Computed values

## rock-salt PbTe (space group Fm-3m)
PBEsol results
remark: doubtful
unit cell volume (Z = 4): 265.7 Å³

## TiHf8 (space group #191)
r2SCAN results
unit-cell volume (Z = 1): 193.3 Å³

## RbMgAuSe2 (space group #67)
SOGGA results
cell volume: 539.2 Å³
number of atoms in the cell: 20
volume per atom: 26.96 Å³

## marcasite iridium dinitride
HSE06 results
cell volume: 53.70 Å³
number of atoms in the cell: 6

## Sc2Al (space group #194)
PBE0 results
volume of the conventional unit cell: 127.3 Å³
number of atoms in the cell: 6

## KNaZnO2 (space group #12)
r2SCAN results
cell volume V (Z = 4): 300.1 Å³

## ScFe2B2 (space group #139)
r2SCAN results
cell volume: 104.1 Å³
number of formula units Z: 2

## Na2Cd2F4BrCl (space group #107)
r2SCAN results
conventional cell volume (Z = 2): 397.0 Å³
volume per atom: 19.85 Å³

## Co2AlSi2 (space group #164)
LDA results
volume of the conventional unit cell: 58.70 Å³
number of formula units Z: 1
volume per atom: 11.74 Å³

## Hf3TaC4 (space group #166)
r2SCAN results
cell volume (hexagonal axes, Z = 3): 290.4 Å³

## MgSb3Te2 (space group #164)
r²SCAN+rVV10 results
unit cell volume: 173.3 Å³
number of atoms in the cell: 6

## KReO3 (space group #221)
r2SCAN results
cell volume V: 58.85 Å³
number of formula units Z: 1

## Sr2TaNO3 (space group #71)
N12 results
cell volume (14 atoms): 201.2 Å³

## LaRhPb2 (space group #63)
PBE results
unit-cell volume: 413.1 Å³
number of formula units Z: 4

## MoSi2O7 (space group #5)
r2SCAN results
unit-cell volume (Z = 2): 313.6 Å³

## Y2Ru3Pt (space group #166)
r2SCAN results
unit cell volume (hexagonal axes): 321.5 Å³
number of atoms in the cell: 18
volume per atom: 17.86 Å³